Simulation summary

HSE gives a substitutional Ga atom (GaGe) in diamond-cubic Ge (remark: shallow levels aren't counted) a lowest-energy charge state throughout the bandgap of -1 e.